{"formula": "Na2Ni2ZrS4", "sg": "P-1", "xc": "hybrid DFT (HSE06)", "largest unsigned sphere-projected magnetic moment among nickel sites [μ_B]": 0.92}
{"formula": "amorphous Al2O3", "case": "Be on Al's site, mean over sites", "xc": "hybrid DFT (HSE06)", "remark": "this method missed its lab check; a learned potential made the glass; only 3 of 6 sites gave a value", "E_t − E_V, vertical transition 0 → -1 [eV]": 2.49, "vertical transition level (0 → -1), depth below the conduction band minimum [eV]": 2.93}
{"formula": "rhombohedral Pt₃CoO₈", "sg": "R3̄m", "case": "at a temperature of 300 K", "xc": "r²SCAN+rVV10", "median v_g of heat-carrying phonons along the direction of lowest κ [km/s]": 1.1, "τ_median of heat carriers along the axis of smallest κ [ps]": 65}
{"formula": "tetragonal Cu₂SiTe₄", "sg": "P4̄2m", "xc": "r²SCAN+rVV10", "(ρλ)_max (worst transport axis) [×10⁻¹⁶ Ω m²]": 20.8}
{"formula": "cubic SnMgSrBa", "sg": "F4̄3m", "xc": "DFT (r2SCAN)", "plasma energy [eV]": 1.99, "square root of the mean-square Fermi velocity [×10⁵ m/s]": 5.28, "resistivity–mean free path product (ρλ) [×10⁻¹⁶ Ω m²]": 72.4}
{"formula": "MgTa2O6", "sg": "P42/mnm", "case": "at 300 K", "xc": "DFT (r2SCAN)", "lattice thermal conductivity κ_L [W/(m K)]": 6.8, "lattice thermal conductivity without isotope scattering [W/(m K)]": 6.8, "lattice thermal conductivity at a grain size of 100 nm [W/(m K)]": 4.6, "lattice contribution to the thermal diffusivity [mm²/s]": 2.5, "ρc_v [MJ/(m³ K)]": 2.71, "mode-heat-capacity-weighted average anharmonic linewidth as a percentage of frequency": 3.0}
{"formula": "tetragonal Ba₁₀Sb₄O₃", "sg": "I4/mmm", "case": "(110) surface", "xc": "DFT (r2SCAN)", "work function φ [eV]": 2.23}
{"formula": "trigonal Sr₂SBr₂", "sg": "P3̄m1", "xc": "hybrid DFT (HSE06)", "theoretical band gap E_g [eV]": 4.55}
{"formula": "monoclinic Al₆MgO₁₀", "sg": "Cm", "case": "B interstitial (Bᵢ)", "xc": "DFT (r2SCAN)", "ΔV_rel(B_i) [Å^3]": 15.7, "change in total magnetic moment of the cell on adding one B atom [μ_B]": 0.94}
{"formula": "hexagonal Mo₃TlTe₃", "sg": "P6₃/m", "xc": "r²SCAN with spin–orbit coupling", "remark": "The undoped crystal's own electrons and holes change the coefficient by 10 μV/K or more up to 10²⁰ per cm³ at 300 K, up to 10²⁰ at 600 K and up to 10²⁰ at 900 K, and the second set's often at heavier doping and lower temperature too. Those values, of which some even have their sign reversed, hang on the overlap, and on giving electrons and holes the same relaxation time. r2SCAN can close a real gap. HSE06 gives these bands no gap", "intrinsic a-axis thermopower at 300 K [μV K⁻¹]": -16, "intrinsic a-axis thermopower at 600 K [μV K⁻¹]": -41, "intrinsic a-axis thermopower at 900 K [μV K⁻¹]": -68, "c-axis Seebeck coefficient α_c (undoped, T = 300 K) [μV K⁻¹]": 27, "c-axis Seebeck coefficient α_c (undoped, T = 600 K) [μV K⁻¹]": 8, "c-axis Seebeck coefficient α_c (undoped, T = 900 K) [μV K⁻¹]": -1}
{"formula": "hexagonal MoN₂", "sg": "P6̄m2", "xc": "DFT (r2SCAN)", "remark": "signs depend on the cell's orientation", "Pockels coefficient r22 [pm/V]": 0.59}
{"formula": "monoclinic CoCaRbCl₅", "sg": "C2/c", "xc": "r²SCAN+U+rVV10", "conduction-band effective mass [m₀]": 17.00}
{"formula": "AlTaO4", "sg": "I41/a", "xc": "DFT (r2SCAN)", "remark": "without LO-TO splitting", "ω_max(Γ) [cm-1]": 836}
{"formula": "monoclinic BeP₂", "sg": "P2₁/c", "xc": "HSE06 with spin–orbit coupling", "intrinsic conductivity per unit relaxation time (σ/τ) at T = 900 K [×10¹⁸ per Ω m s]": 0.00026}
{"formula": "triclinic C₁₁H₁₃ClN₂O₅S", "sg": "P1̄", "xc": "r²SCAN+rVV10", "EFG tensor eigenvalue V_zz for S [×10²¹ V/m²]": 2.77, "η_Q(S)": 0.27, "size of the S NMR quadrupolar coupling C_Q [MHz]": 4.64, "highest ν_NQR(S) [MHz]": 2.35, "EFG tensor eigenvalue V_zz for Cl [×10²¹ V/m²]": 35.0, "η_Q(Cl)": 0.06}
{"formula": "rhombohedral AlGaF₆", "sg": "R3̄", "xc": "DFT (r2SCAN)", "formation energy relative to the convex hull [meV atom⁻¹]": 4, "cohesive energy [eV atom⁻¹]": 4.84, "density [g/cc]": 3.94}